DFT results

Hf₂PtGa₂ (space group #127) was studied in DFT-r2SCAN, where its EFG V_zz (Hf) equals -15.2 ×10²¹ V/m², its quadrupole asymmetry parameter for hafnium equals 0.32, its magnitude of the Hf quadrupole coupling constant equals 1236 MHz, its max. NQR freq. (Hf) equals 262 MHz, its EFG V_zz (Ga) equals -2.98 ×10²¹ V/m² and its quadrupole asymmetry parameter for gallium equals 0.94.

Within r2SCAN + SOC, holes in Mg(ClO₃)₂·2H₂O (space group #14) is found to have a maximum power factor divided by relaxation time at room temperature of 12 ×10¹⁰ W/(m K² s), a maximum power factor divided by relaxation time at 600 K of 21 ×10¹⁰ W/(m K² s) and a maximum power factor divided by relaxation time at 900 K of 21 ×10¹⁰ W/(m K² s).

Within DFT-r2SCAN, Ca₂PdCu₄Ge₃ (space group #115) is found to have an imaginary part of the dielectric constant due to interband transitions at 3 eV of 7.9 and an imaginary part of the dielectric constant due to interband transitions at 5 eV of 6.2.

Within r2SCAN+rVV10, C6H6Cl2N2Pt (space group P21/c) is found to have an average atomic basin volume of platinum from Bader analysis of 20.6 Å3, an average atomic basin volume of carbon from Bader analysis of 10.2 Å3, an average atomic basin volume of nitrogen from Bader analysis of 12.4 Å3, an average atomic basin volume of hydrogen from Bader analysis of 5.3 Å3 and an average atomic basin volume of chlorine from Bader analysis of 30.4 Å3.

C16H12O5Zn (space group P2/c) was studied in r2SCAN+rVV10, where its hole effective mass along c equals 1.8 m_e, its effective hole mass parallel to b equals 7.8 m_e and its hole effective mass perpendicular to the bc plane equals 39 m_e.

Holes in Ba₃Ag₂Zn₂P₄ (space group #164) was studied in r2SCAN + SOC (remark: The undoped crystal's own electrons and holes change the coefficient by 10 μV/K or more up to 10²⁰ per cm³ at 300 K, up to 10²⁰ at 600 K and up to 10²⁰ at 900 K, and the second set's often at heavier doping and lower temperature too. Those values hang on the overlap, and on giving electrons and holes the same relaxation time. r2SCAN can close a real gap), where its maximum power factor divided by relaxation time at 900 K equals 18 ×10¹⁰ W/(m K² s).

Within DFT-r2SCAN, Y₄Pt₂In₅ (space group #10) is found to have an In 5p PDOS per atom integrated over occupied states of 2.2 and an In 5p-band center vs. E_F (occupied states) of -2.42 eV.

Within PET-OMat-S (machine-learned potential), GaAl₂P₂Sb (space group #119) is found to have a G_H of 37.07 GPa, a Hill-averaged Young's modulus of 93.59 GPa, an elastic stiffness constant C11 of 122.8 GPa, an elastic stiffness constant C12 of 24.91 GPa, an elastic stiffness constant C13 of 48.62 GPa and an elastic stiffness constant C33 of 101.1 GPa.

NaAlSe₂ (space group #122) was studied in DFT-r2SCAN, where its cell parameter a equals 6.598 angstrom, its c equals 9.616 angstrom, its calculated density equals 3.298 g/cm3, its mean distance to the closest neighbouring atom equals 2.517 angstrom and its mean separation ⟨d⟩ between sodium and its 4 closest neighbors equals 2.897 angstrom.

HfO₂-TiO₂-Ta₂O₅-ZrO₂ glass (20.9 mol% TiO₂, 11 mol% ZrO₂ and 9.9 mol% Ta₂O₅, balance HfO₂) was studied in r2SCAN+rVV10 (remark: a learned potential made the glass), where its mass density (ρ) equals 7.747 g/cm3, its Young's modulus equals 123.981 GPa, its mean cation coordination number equals 6.197, its mean nearest-neighbour bond distance equals 2.058 angstrom and its formation energy per atom equals -3.502 eV atom⁻¹.

An arsenic substitutional on selenium (site 1 of 2) in a sheet of In₂SSe₂ (1 out of 8) was studied in DFT (LDA) (remark: doubtful), where its electron affinity χ equals 5.65 eV.

Within DFT-HSE06, BaWN3 (space group P1) is found to have a calculated E_gap of 2.34 eV.

SrSiO₃ (space group #33) (at 600 kelvin) was studied in DFT-r2SCAN, where its median phonon MFP for thermal transport equals 15 nm, its median group speed of heat-conducting phonon modes equals 2.8 km/s and its median relaxation time of heat-carrying phonons equals 4.5 ps.

TlZn₂PuCl₈ (space group #148) was studied in r2SCAN+U, where its magnetization M equals 0.42 Bohr magnetons per atom.

Nb4CoAs (space group P4/mcc) was studied in DFT-r2SCAN, where its ε_1 at 633 nm equals 5.5 and its imaginary part of the relative permittivity at 633 nm equals 32.

Within DFT-r2SCAN, Tm₅Ge₃C (space group #193) is found to have a wavelength at the reflectance minimum of 660 nm and a dip reflectance of 40 %.

Within DFT-PBEsol, TmAgSe₂ (space group #113) is found to have a formation energy of -1.09 eV atom⁻¹.

ScAlB₄ (space group #55) was studied in DFT-r2SCAN, where its ε_1 at 633 nm equals 0.99 and its imaginary part of the relative permittivity at 633 nm equals 11.

Within HSE06 + SOC, MgS0.625Te0.375/MgSe0.9375Te0.0625 on InP(001) is found to have a conduction-band offset (MgSe₀.₉₃₇₅Te₀.₀₆₂₅ minus MgS₀.₆₂₅Te₀.₃₇₅) of -0.197 eV, a valence-band offset (MgS₀.₆₂₅Te₀.₃₇₅ minus MgSe₀.₉₃₇₅Te₀.₀₆₂₅) of 0.649 eV, a calculated E_g(MgS₀.₆₂₅Te₀.₃₇₅) of 2.732 eV and a calculated E_g(MgSe₀.₉₃₇₅Te₀.₀₆₂₅) of 3.183 eV.

Within DFT-HSE06, In2(HPO3)3 (space group P63/m) is found to have a calculated E_gap of 6.61 eV.

Within phonons alone in r2SCAN, at 300 K, PmAl₂Ge₂ (space group #164) is found to have a mean free path of conduction electrons at room temperature with the r2SCAN meta-GGA of 9.5 nm.

Within DFT-r2SCAN, Sr2Pt4Zn3In (space group P-4m2) is found to have an unscreened plasma energy of the conduction electrons of 4.32 eV, a smallest principal value of unscreened ħω_p of 3.58 eV, an energy of the lowest plasmon mode of 10.72 eV, a Q_LSP (−ε′/ε″) at 633 nm of 0.58, a solar-weighted absorptance of an optically thick sample of 35 % and a daylight transmittance of a 10 nm film of 31 %.

Within DFT-r2SCAN, Ti2RhIrSb2 (space group Pm) is found to have a mean atomic volume of 19.1 Å³/atom.

Within DFT-r2SCAN, Mg₃CuAl₃Ge₂ (space group #189) is found to have a mean atomic volume of 17.2 Å³/atom.

LaPtAg2 (space group Cmcm) was studied in DFT-r2SCAN (remark: metallic, and in good metals electrons carry most of the heat), where its ratio of bulk to shear moduli (K/G) equals 4.03, its longitudinal elastic wave velocity (v_l) equals 3.43 km/s, its transverse sound velocity equals 1.48 km/s, its mean acoustic wave velocity equals 1.67 km/s, its Debye temperature equals 178 K and its glass limit of κ_lat equals 0.46 W/mK.

Ca₂LaGeS₄Cl₃ (space group #36) was studied in DFT-r2SCAN, where its formation energy equals -2.06 eV atom⁻¹.

PaI2Br (space group Imm2) was studied in r2SCAN+rVV10, where its minimum protactinium–bromine bond distance d_min equals 2.92 angstrom and its minimum protactinium–iodine bond distance d_min equals 3.13 angstrom.

Within DFT-PBEsol, TaRh (space group #221) (remark: without LO-TO splitting) is found to have an ω_max(Γ) of 103 cm^-1.

inverse perovskite Rb₃AuO was studied in r2SCAN+rVV10, where its average net Bader charge per Rb atom equals 0.77 e, its average net Bader charge per Au atom equals -0.82 e and its average net Bader charge per O atom equals -1.49 e.

ordered Zr₁.₅Ti₁.₅Ga (space group #187) (keeping the Zr₃Ti₃Sn₂ lattice) was studied in PBEsol+DMFT, where its highest long-lived on-site d-electron moment in the paramagnetic (PM) phase equals 0.279 μ_B, its largest instantaneous d-electron local moment equals 1.677 μ_B and its mass enhancement factor equals 1.213.

LaIr₂AlB (space group #63) was studied in DFT-r2SCAN, where its imaginary part of the dielectric constant due to interband transitions at 0.5 eV equals 46, its imaginary part of the dielectric constant due to interband transitions at 0.75 eV equals 34, its imaginary part of the dielectric constant due to interband transitions at 1 eV equals 23, its imaginary part of the dielectric constant due to interband transitions at 1.25 eV equals 23, its imaginary part of the dielectric constant due to interband transitions at 1.5 eV equals 23 and its imaginary part of the dielectric constant due to interband transitions at 2 eV equals 16.

MgZn₃S₂Se₂ (space group #25) was studied in DFT-HSE06, where its mean atomic volume equals 22.2 Å³/atom.